First-principles data

crystal & space group & method & photon energy hν at the 10 per micron onset of direct absorption [eV] & limiting efficiency of a 0.5-micrometre-thick solar cell based on the direct absorption spectrum [%] \\
\hline
HfTeS$_4$ & P2/m, monoclinic & r2SCAN+rVV10 shifted to the HSE06 gap & 2.05 & 26.2 \\